At the derived from VASP (r2SCAN) and from the RPA on formation and cohesion (on r2SCAN's orbitals) level, Suzuki phase MgLi6Br8 shows a RPA formation energy minus that of the density functional of -0.041 eV per atom.

According to derived from VASP (r2SCAN) and from the RPA on formation and cohesion (on r2SCAN's orbitals), Ni2CaSiP in I4mm, No. 107 has a RPA formation energy minus that of the density functional of 0.113 eV per atom.